DFT results

cubic Ba₂CoTeO₆ (Fm-3m, No. 225), calculated at 300 K / r²SCAN+U / lattice thermal conductivity: 5.9 W/(m K) / isotopically pure lattice thermal conductivity: 6.0 W/(m K) / lattice thermal conductivity in 100 nm grains: 4.3 W/(m K) / lattice thermal diffusivity: 2.4 mm²/s / isochoric heat capacity: 2.50 MJ/(m³ K) / heat capacity weighted anharmonic linewidth percent of frequency: 1.7
monoclinic Y₃BiO₃ (C2/m, No. 12), calculated at 300 K / r²SCAN / lattice thermal conductivity (a): 2.0 W/(m K) / lattice thermal conductivity (b): 2.6 W/(m K) / lattice thermal conductivity (c): 1.6 W/(m K)
rhombohedral TeO₃ (R-3c, No. 167), calculated at 300 K / r²SCAN / lattice thermal conductivity: 60 W/(m K) / isotopically pure lattice thermal conductivity: 62 W/(m K) / lattice thermal conductivity in 100 nm grains: 28 W/(m K) / lattice thermal diffusivity: 23 mm²/s / isochoric heat capacity: 2.56 MJ/(m³ K) / heat capacity weighted anharmonic linewidth percent of frequency: 0.66
GaCr4Se8 (F-43m), at 300 K / r²SCAN (remark: metallic, and in good metals electrons carry most of the heat; the lattice part leaves out scattering by electrons, so may be too high) / lattice thermal conductivity: 6.5 W/(m K) / isotopically pure lattice thermal conductivity: 6.7 W/(m K) / lattice thermal conductivity in 100 nm grains: 3.5 W/(m K) / lattice thermal diffusivity: 3.7 mm²/s / isochoric heat capacity: 1.79 MJ/(m³ K) / heat capacity weighted anharmonic linewidth percent of frequency: 0.75
CsBa2Br5 (P21/c), at 300 K / r²SCAN+rVV10 / lattice thermal conductivity: 0.47 W/(m K) / isotopically pure lattice thermal conductivity: 0.47 W/(m K) / lattice thermal conductivity in 100 nm grains: 0.42 W/(m K) / lattice thermal diffusivity: 0.42 mm²/s / isochoric heat capacity: 1.11 MJ/(m³ K) / heat capacity weighted anharmonic linewidth percent of frequency: 4.3
orthorhombic KNa₂YSi₆O₁₅ (Imma, No. 74), calculated at 300 K / r²SCAN / lattice thermal conductivity: 1.7 W/(m K) / isotopically pure lattice thermal conductivity: 1.7 W/(m K) / lattice thermal conductivity in 100 nm grains: 1.4 W/(m K) / lattice thermal diffusivity: 0.85 mm²/s / isochoric heat capacity: 2.02 MJ/(m³ K)
monoclinic Rb₂Ni₂TeO₆ (C2/m, No. 12), calculated at 300 K / r²SCAN+U / lattice thermal conductivity: 3.5 W/(m K) / isotopically pure lattice thermal conductivity: 3.6 W/(m K) / lattice thermal conductivity in 100 nm grains: 2.6 W/(m K) / lattice thermal diffusivity: 1.5 mm²/s / isochoric heat capacity: 2.29 MJ/(m³ K) / heat capacity weighted anharmonic linewidth percent of frequency: 2.4
GaAlAsP (R3m), at 300 K / r²SCAN / lattice thermal conductivity: 50 W/(m K) / isotopically pure lattice thermal conductivity: 51 W/(m K) / lattice thermal conductivity in 100 nm grains: 16 W/(m K) / lattice thermal diffusivity: 30 mm²/s / isochoric heat capacity: 1.68 MJ/(m³ K) / heat capacity weighted anharmonic linewidth percent of frequency: 0.47
GaSiTe3 (P-31m), at 300 K / r²SCAN+rVV10 / lattice thermal conductivity: 1.3 W/(m K) / isotopically pure lattice thermal conductivity: 1.3 W/(m K) / lattice thermal conductivity in 100 nm grains: 0.94 W/(m K) / lattice thermal diffusivity: 0.94 mm²/s / isochoric heat capacity: 1.33 MJ/(m³ K) / heat capacity weighted anharmonic linewidth percent of frequency: 4.9
monoclinic Be₂Ge₂As₃P (C2, No. 5), calculated at 300 K / r²SCAN / lattice thermal conductivity: 41 W/(m K) / isotopically pure lattice thermal conductivity: 45 W/(m K) / lattice thermal conductivity in 100 nm grains: 12 W/(m K) / lattice thermal diffusivity: 23 mm²/s / isochoric heat capacity: 1.81 MJ/(m³ K) / heat capacity weighted anharmonic linewidth percent of frequency: 0.29
trigonal YAg₂ScO₄ (P-3m1, No. 164), calculated at 600 K / r²SCAN / lattice thermal conductivity (a): 4.2 W/(m K) / lattice thermal conductivity (b): 4.2 W/(m K) / lattice thermal conductivity (c): 5.9 W/(m K)
rhombohedral Sc₂O₃ (R-3c, No. 167), calculated at 300 K / r²SCAN / lattice thermal conductivity: 16 W/(m K) / isotopically pure lattice thermal conductivity: 16 W/(m K) / lattice thermal conductivity in 100 nm grains: 9.3 W/(m K) / lattice thermal diffusivity: 5.7 mm²/s / isochoric heat capacity: 2.71 MJ/(m³ K) / heat capacity weighted anharmonic linewidth percent of frequency: 1.4 [measured: Sc2O3 (bixbyite, Ia-3): thermal conductivity = 16.5 W/(m K) (303 K, undoped)]
orthorhombic SiSeS (Cmmm, No. 65), calculated at 300 K / r²SCAN+rVV10 / lattice thermal conductivity: 7.7 W/(m K) / isotopically pure lattice thermal conductivity: 8.1 W/(m K) / lattice thermal conductivity in 100 nm grains: 5.9 W/(m K) / lattice thermal diffusivity: 5.4 mm²/s / isochoric heat capacity: 1.42 MJ/(m³ K) / heat capacity weighted anharmonic linewidth percent of frequency: 1.1
monoclinic Ta₂Te₃ (C2/m, No. 12), calculated at 600 K / r²SCAN+rVV10 (remark: metallic, and in good metals electrons carry most of the heat; by r2SCAN, their part is 3.4 W/(m K) at 300 K; the lattice part leaves out scattering by electrons, so may be too high) / lattice thermal conductivity: 2.4 W/(m K) / isotopically pure lattice thermal conductivity: 2.4 W/(m K) / lattice thermal conductivity in 100 nm grains: 1.7 W/(m K) / lattice thermal diffusivity: 1.6 mm²/s / isochoric heat capacity: 1.55 MJ/(m³ K) / heat capacity weighted anharmonic linewidth percent of frequency: 2.1
cubic Pr₃Sb₅O₁₂ (I-43m, No. 217), calculated at 300 K / r²SCAN / lattice thermal conductivity: 1.6 W/(m K) / isotopically pure lattice thermal conductivity: 1.6 W/(m K) / lattice thermal conductivity in 100 nm grains: 1.2 W/(m K) / lattice thermal diffusivity: 0.79 mm²/s / isochoric heat capacity: 1.98 MJ/(m³ K) / heat capacity weighted anharmonic linewidth percent of frequency: 5.2
orthorhombic RbGd₂CuSe₄ (Cmcm, No. 63), calculated at 600 K / r²SCAN+rVV10 / lattice thermal conductivity: 1.1 W/(m K) / isotopically pure lattice thermal conductivity: 1.1 W/(m K) / lattice thermal conductivity in 100 nm grains: 0.92 W/(m K) / lattice thermal diffusivity: 0.73 mm²/s / isochoric heat capacity: 1.55 MJ/(m³ K) / heat capacity weighted anharmonic linewidth percent of frequency: 4.9
Nd3FeGaS7 (P63), at 300 K / r²SCAN / lattice thermal conductivity (a): 0.65 W/(m K) / lattice thermal conductivity (b): 0.65 W/(m K) / lattice thermal conductivity (c): 1.3 W/(m K)
perovskite BaHfS₃, calculated at 300 K / r²SCAN / lattice thermal conductivity: 1.8 W/(m K) / isotopically pure lattice thermal conductivity: 1.8 W/(m K) / lattice thermal conductivity in 100 nm grains: 1.5 W/(m K) / lattice thermal diffusivity: 1.2 mm²/s / isochoric heat capacity: 1.57 MJ/(m³ K) / heat capacity weighted anharmonic linewidth percent of frequency: 3.9
tetragonal CuPS₃ (P4₂/mnm, No. 136), calculated at 300 K / r²SCAN / lattice thermal conductivity (a): 3.2 W/(m K) / lattice thermal conductivity (b): 3.2 W/(m K) / lattice thermal conductivity (c): 3.9 W/(m K)
In2MoO6 (P42/mnm), at 600 K / r²SCAN / lattice thermal conductivity: 4.0 W/(m K) / isotopically pure lattice thermal conductivity: 4.0 W/(m K) / lattice thermal conductivity in 100 nm grains: 3.4 W/(m K) / lattice thermal diffusivity: 1.3 mm²/s / isochoric heat capacity: 3.13 MJ/(m³ K) / heat capacity weighted anharmonic linewidth percent of frequency: 7.7
monoclinic MnNbVO₆ (Cm, No. 8), calculated at 300 K / r²SCAN+U / lattice thermal conductivity (a): 2.2 W/(m K) / lattice thermal conductivity (b): 3.3 W/(m K) / lattice thermal conductivity (c): 1.9 W/(m K)
cubic Ti₇VN₈ (Fm-3m, No. 225), calculated at 600 K / r²SCAN (remark: metallic, and in good metals electrons carry most of the heat; the lattice part leaves out scattering by electrons, so may be too high) / lattice thermal conductivity: 22 W/(m K) / isotopically pure lattice thermal conductivity: 23 W/(m K) / lattice thermal conductivity in 100 nm grains: 11 W/(m K) / lattice thermal diffusivity: 5.4 mm²/s / isochoric heat capacity: 4.04 MJ/(m³ K) / heat capacity weighted anharmonic linewidth percent of frequency: 3.0
monoclinic ordered Mg₀.₅Cd₀.₅Te (Cm, No. 8), calculated at 300 K / r²SCAN+rVV10 / lattice thermal conductivity: 4.2 W/(m K) / isotopically pure lattice thermal conductivity: 4.3 W/(m K) / lattice thermal conductivity in 100 nm grains: 2.0 W/(m K) / lattice thermal diffusivity: 3.6 mm²/s / isochoric heat capacity: 1.17 MJ/(m³ K) / heat capacity weighted anharmonic linewidth percent of frequency: 1.4
trigonal YInSe₃ (P3m1, No. 156), calculated at 600 K / r²SCAN+rVV10 / lattice thermal conductivity (a): 3.6 W/(m K) / lattice thermal conductivity (b): 3.6 W/(m K) / lattice thermal conductivity (c): 0.64 W/(m K)
SrMgCr(PO4)2 (P-1), at 300 K / r²SCAN+U / lattice thermal conductivity (a): 2.0 W/(m K) / lattice thermal conductivity (c): 1.8 W/(m K)
tetragonal Bi₂OS₂ (P4/nmm, No. 129), calculated at 300 K / r²SCAN+rVV10 / lattice thermal conductivity (a): 3.9 W/(m K) / lattice thermal conductivity (b): 3.9 W/(m K) / lattice thermal conductivity (c): 0.95 W/(m K)
monoclinic NiS₆F₂ (C2/m, No. 12), calculated at 300 K / r²SCAN+rVV10 / lattice thermal conductivity: 1.7 W/(m K) / isotopically pure lattice thermal conductivity: 1.7 W/(m K) / lattice thermal conductivity in 100 nm grains: 1.4 W/(m K) / lattice thermal diffusivity: 0.87 mm²/s / isochoric heat capacity: 1.90 MJ/(m³ K) / heat capacity weighted anharmonic linewidth percent of frequency: 4.8
Ca4PdO6 (R-3c), at 300 K / r²SCAN / lattice thermal conductivity: 4.1 W/(m K) / isotopically pure lattice thermal conductivity: 4.1 W/(m K) / lattice thermal conductivity in 100 nm grains: 3.4 W/(m K) / lattice thermal diffusivity: 1.5 mm²/s / isochoric heat capacity: 2.66 MJ/(m³ K) / heat capacity weighted anharmonic linewidth percent of frequency: 2.1
trigonal MgZrCl₆ (P-31c, No. 163), calculated at 300 K / r²SCAN+rVV10 / lattice thermal conductivity: 1.8 W/(m K) / isotopically pure lattice thermal conductivity: 1.8 W/(m K) / lattice thermal conductivity in 100 nm grains: 1.4 W/(m K) / lattice thermal diffusivity: 1.2 mm²/s / isochoric heat capacity: 1.50 MJ/(m³ K) / heat capacity weighted anharmonic linewidth percent of frequency: 3.5
monoclinic AgAuS₄ (P2/c, No. 13), calculated at 300 K / r²SCAN / lattice thermal conductivity (a): 2.2 W/(m K) / lattice thermal conductivity (b): 1.1 W/(m K) / lattice thermal conductivity (c): 3.1 W/(m K)
rhombohedral Sc₇BCl₁₂ (R3, No. 146), calculated at 600 K / r²SCAN / lattice thermal conductivity (a): 1.1 W/(m K) / lattice thermal conductivity (b): 1.1 W/(m K) / lattice thermal conductivity (c): 1.3 W/(m K)
trigonal BiScIrO₆ (P-31c, No. 163), calculated at 300 K / r²SCAN / lattice thermal conductivity: 2.3 W/(m K) / isotopically pure lattice thermal conductivity: 2.4 W/(m K) / lattice thermal conductivity in 100 nm grains: 2.0 W/(m K) / lattice thermal diffusivity: 0.94 mm²/s / isochoric heat capacity: 2.49 MJ/(m³ K) / heat capacity weighted anharmonic linewidth percent of frequency: 2.4